First-principles data

Compound & Space group & Functional & Overall single-axis fraction of the CBM spin texture (HSE06) [%] & E$_{g}$^dir − E$_{g}$ (HSE06+SOC) [eV] & Valley splitting Δ$_{v}$ of the valence band edge at the HSE06 level [meV] \\
\hline
KCu$_{4}$AsS$_{4}$ & #4 & HSE06 with spin-orbit coupling & 60 & 0.04 & 0.000 \\